r2SCAN run on fcc calcium finished: D_calc = 1.55 g/cm³, E_compound − E_competing phases = 0 meV per atom, cohesive energy (E_coh) = 2.09 eV/atom, density of states at the Fermi energy = 1.24 per eV per atom; vs lab value: density 1.54 g/cm³ (fcc, 293 K, macroscopic), cohesive energy 178 kJ/mol
r2SCAN run on CoPd5 (space group Cmmm) finished: D_calc = 11.29 g/cm³, cohesive energy (E_coh) = 4.22 eV/atom, density of states at the Fermi energy = 0.79 per eV per atom
r²SCAN+rVV10 run on amorphous Hf57Si27Al11Zr5 oxide (remark: a learned potential made the glass) finished: material density = 6.646 g/cm³, tensile modulus = 129.924 GPa, mean cation coordination number = 5.468, mean nearest-neighbour bond distance = 1.982 Å, energy of formation = -3.439 eV/atom
r2SCAN run on Ti-Os compound Ti5Os (space group Cmmm, #65) finished: D_calc = 7.28 g/cm³, E_compound − E_competing phases = 30 meV per atom, cohesive energy (E_coh) = 5.52 eV/atom, density of states at the Fermi energy = 1.10 per eV per atom
r²SCAN+rVV10 run on amorphous Zr82La18 oxynitride with 42% N (remark: a learned potential made the glass) finished: material density = 5.750 g/cm³, tensile modulus = 133.057 GPa, mean cation coordination number = 6.060, mean nearest-neighbour bond distance = 2.237 Å, energy of formation = -2.795 eV/atom
r²SCAN+rVV10 run on BaCu2SiSe4 (space group I222) finished: D_calc = 5.09 g/cm³; vs lab value: BaCu2SiSe4 (trigonal): density 5.281 g/cm³ (single crystal, calculated from X-ray cell)
r2SCAN run on amorphous Fe50Ni33P17 (remark: a learned potential made the glass) finished: material density = 7.61 g/cm³
r2SCAN run on amorphous Co61Ti18Zr11Hf10 (remark: a learned potential made the glass) finished: material density = 8.63 g/cm³
r2SCAN run on NiAu5 (space group Cmmm) finished: D_calc = 17.6 g/cm³
r²SCAN+rVV10 run on amorphous (SiO2)0.632(GeO2)0.218(Nb2O5)0.086(Ga2O3)0.063 (remark: a learned potential made the glass) finished: material density = 3.010 g/cm³, tensile modulus = 55.889 GPa, mean cation coordination number = 4.169, mean nearest-neighbour bond distance = 1.721 Å, energy of formation = -2.599 eV/atom
r²SCAN+rVV10 run on amorphous (Ga2O3)0.538(GeO2)0.462 (remark: a learned potential made the glass) finished: material density = 4.94 g/cm³
r2SCAN run on La-Pd-Au-Sn compound La2Pd4AuSn3 (space group P-4m2, #115) finished: D_calc = 9.32 g/cm³
r²SCAN+U run on Ni37MnO38 (space group R-3) finished: D_calc = 6.74 g/cm³, E_compound − E_competing phases = 2 meV per atom
r2SCAN run on La4O3 (lanthanum oxide) (space group I4/mmm, #139) finished: D_calc = 7.225 g/cm³, mean nearest-neighbour (NN) spacing = 2.559 Å, a-axis lattice constant = 5.129 Å, c = 10.55 Å, average distance from the La site to its first coordination shell = 2.580 Å
r2SCAN run on Mg7Ti10N18 (space group C2) finished: D_calc = 4.28 g/cm³, E_compound − E_competing phases = 21 meV per atom, cohesive energy (E_coh) = 5.71 eV/atom
r²SCAN+rVV10 run on amorphous Ge47As15Te38 (remark: a learned potential made the glass) finished: material density = 5.397 g/cm³, tensile modulus = 34.047 GPa, average coordination number = 3.100, mean nearest-neighbour bond distance = 2.622 Å, energy of formation = 0.080 eV/atom